compound; symmetry; theory; result
ScLiF4; R-3m; PET-MAD-S 1.6+D3(BJ) (machine-learned potential); "unit cell volume (hexagonal axes, 18 atoms) 194.8 Å³; volume per atom 10.82 Å³"
Sc₄SnGeN; Cmcm; PET-MAD-S 1.6 (machine-learned potential); unit cell volume (Z = 4) 540.1 Å³